When monoclinic Cr<sub>2</sub>SnSe<sub>5</sub> (#12) is calculated with r2SCAN+rVV10, the volume of the conventional unit cell is 726.4 Å³ and the number of atoms in the cell is 32.
We ran LDA on trigonal Ga<sub>3</sub>AlN<sub>3</sub>As (#156) and found that its volume of the conventional unit cell (8 atoms) is 107.0 Å³.
When CoMn (P-3m1) is calculated with PBEsol, the volume of the conventional unit cell is 40.75 Å³, the number of formula units Z is 2 and the volume per atom is 10.19 Å³.
We ran r2SCAN on rhombohedral LuTiN<sub>2</sub> (#166) and found that its volume of the conventional unit cell (hexagonal axes, 12 atoms) is 133.8 Å³.
When H₂KLiO₂ (P-4m2) is calculated with r2SCAN, the volume of the conventional unit cell is 69.04 Å³ and the number of formula units Z is 1.
We ran LDA on AuCl₃Cs₃K (P4/mmm) and found that its volume of the conventional unit cell is 295.5 Å³ and its number of atoms in the cell is 8.
When orthorhombic BaAg<sub>2</sub>Sn<sub>2</sub> (#69) is calculated with PBEsol, the volume of the conventional unit cell is 519.9 Å³, the number of atoms in the cell is 20 and the volume per atom is 26.00 Å³.
When AgInGeSe4 (I-4) is calculated with r2SCAN, the volume of the conventional unit cell (Z = 2) is 373.5 Å³.
When orthorhombic NiSi (#47) is calculated with PBEsol, the volume of the conventional unit cell (2 atoms) is 22.00 Å³ and the volume per atom is 11.00 Å³.
We ran PBEsol on tetragonal YAu<sub>4</sub>Sn (#123) and found that its volume of the conventional unit cell (6 atoms) is 119.3 Å³.
When chalcopyrite CdSiP<sub>2</sub> is calculated with r2SCAN, the volume of the conventional unit cell is 339.9 Å³ and the number of formula units Z is 4.
We ran r2SCAN+rVV10 on orthorhombic SnCdSe<sub>2</sub> (#59) and found that its volume of the conventional unit cell is 228.0 Å³, its number of atoms in the cell is 8 and its volume per atom is 28.50 Å³.
When trigonal Mn<sub>2</sub>ZnAs<sub>2</sub> (#164) is calculated with r2SCAN+D3 (remark: D3 may have made this false), the volume of the conventional unit cell is 96.85 Å³, the number of atoms in the cell is 5 and the volume per atom is 19.37 Å³.
We ran PBEsol on monoclinic Ba<sub>4</sub>Sn<sub>3</sub>TeS<sub>12</sub> (#6) and found that its volume of the conventional unit cell (20 atoms) is 505.5 Å³ and its volume per atom is 25.27 Å³.
We ran AM05 on monoclinic Bi<sub>2</sub>P<sub>2</sub>Te<sub>2</sub>S (#10) and found that its volume of the conventional unit cell (14 atoms) is 364.6 Å³.
When orthorhombic NbZr<sub>3</sub>C<sub>2</sub>N<sub>2</sub> (#65) is calculated with optB88-vdW, the volume of the conventional unit cell is 193.9 Å³ and the number of atoms in the cell is 16.
When Ta2O6(NO) (P4mm) is calculated with r2SCAN+rVV10, the volume of the conventional unit cell (10 atoms) is 124.0 Å³.
When 4H-SiC is calculated with GFN1-xTB (tight binding), the volume of the conventional unit cell (Z = 4) is 90.36 Å³ and the volume per atom is 11.30 Å³.
When tetragonal MgNb<sub>2</sub>Si (#140) is calculated with r2SCAN, the volume of the conventional unit cell (32 atoms) is 541.1 Å³.
When rhombohedral TaMoC<sub>2</sub> (#160) is calculated with r2SCAN, the volume of the conventional unit cell (hexagonal axes) is 130.0 Å³, the number of atoms in the cell is 12 and the volume per atom is 10.83 Å³.
When monoclinic Ag<sub>4</sub>ICl<sub>5</sub> (#12) is calculated with r2SCAN+D4, the volume of the conventional unit cell is 466.6 Å³, the number of formula units Z is 2 and the volume per atom is 23.33 Å³.
We ran MACE-MPA-0+D3(BJ) (machine-learned potential) on triclinic TeSe<sub>3</sub>O<sub>12</sub> (#2) and found that its volume of the conventional unit cell (Z = 1) is 173.7 Å³.
When AgIr7N16 (P1) is calculated with r2SCAN, the volume of the conventional unit cell is 224.6 Å³, the number of formula units Z is 1 and the volume per atom is 9.360 Å³.
We ran r2SCAN+SOC on orthorhombic SrZn<sub>3</sub> (#59) and found that its volume of the conventional unit cell (8 atoms) is 178.3 Å³.